Simulation summary

r²SCAN gives La2RuRh3Si4 (P-4m2) a ratio of absorption cross-section to particle volume for a small sphere suspended in water at wavelengths of 400 to 700 nm of 18 μm²/μm³ and a ratio of absorption cross-section to particle volume for a small sphere suspended in water at wavelengths of 700 to 1350 nm of 7.0 μm²/μm³. r²SCAN predicts that Mn3Al (Pmmm) has a ratio of absorption cross-section to particle volume for a small sphere suspended in water at wavelengths of 400 to 700 nm of 14 μm²/μm³ and a ratio of absorption cross-section to particle volume for a small sphere suspended in water at wavelengths of 700 to 1350 nm of 3.7 μm²/μm³. r²SCAN gives Rb3Pa2H2O5 (I4/mmm) a ratio of absorption cross-section to particle volume for a small sphere suspended in water at wavelengths of 400 to 700 nm of 0.15 μm²/μm³ and a ratio of absorption cross-section to particle volume for a small sphere suspended in water at wavelengths of 700 to 1350 nm of 0.20 μm²/μm³. r²SCAN predicts that Cr2MnCo (P4mm) has a ratio of absorption cross-section to particle volume for a small sphere suspended in water at wavelengths of 400 to 700 nm of 8.2 μm²/μm³ and a ratio of absorption cross-section to particle volume for a small sphere suspended in water at wavelengths of 700 to 1350 nm of 2.9 μm²/μm³.